Computed values

DFT-r2SCAN gives As1 B2 P1 (#115) (at 600 K) a lattice thermal conductivity κ_L of 160 W/m·K, an isotopically pure lattice thermal conductivity of 170 W/m·K, a lattice thermal conductivity κ_L for 100 nm grains of 52 W/m·K, a phononic thermal diffusivity of 57 mm²/s, a C_V/V of 2.87 MJ/(m³ K) and a heat-capacity-weighted mean anharmonic linewidth relative to frequency (%) of 0.29. HSE06 + SOC gives p-type conduction in Sr5Ge3 (strontium germanide) (#140) a thermopower at 600 K for a doping level of 1e+18 cm⁻³ of 12 μV K⁻¹, a thermopower at 600 K for a doping level of 1e+19 cm⁻³ of 14 μV K⁻¹, a thermopower at 600 K for a doping level of 1e+20 cm⁻³ of 36 μV K⁻¹ and a thermopower at 600 K for a doping level of 1e+21 cm⁻³ of 49 μV K⁻¹. DFT-HSE06 predicts that S2 Se1 Ta2 (#11) has a calculated E_gap with SO coupling of 0.00 eV. DFT-r2SCAN predicts that intermetallic Y5Zn2Bi (#140) (remark: the magnetic order is undecided) has a magnetic moment per atom of 0.04 μB/atom. DFT-PBEsol gives neutral Se on the Pd site in PdBiSe (palladium bismuth selenide) (#156) (27-atom cell, from the pure elements) a defect formation enthalpy ΔH_f of 0.56 eV. DFT-r2SCAN predicts that Cs1 H4 Li1 N2 O6 S2 (#2) has a C44 of 6.1 GPa, a C55 of 13.6 GPa, a C66 of 12.8 GPa, a C14 of 0.7 GPa, a C15 of 1.9 GPa and a C16 of -0.4 GPa. HSE06 with r2SCAN's spin-orbit shift predicts that 1L-phosphorene/1L-ZrNI has a calculated energy gap of ZrNI of 1.17 eV and a calculated energy gap of phosphorene of 1.55 eV. DFT-r2SCAN predicts that Ni3Rh2Pt4 (C2/m) has a plasma frequency of 4.37 eV, an rms band velocity at the Fermi level of 3.17 ×10⁵ m/s, a figure of merit ρ_0λ of 9.51 ×10⁻¹⁶ Ω m², a minimum unscreened plasma frequency of 3.86 eV, a plasma frequency along the direction where it is highest of 4.78 eV and a resistivity–mean free path product along the best axis of 8.04 ×10⁻¹⁶ Ω m².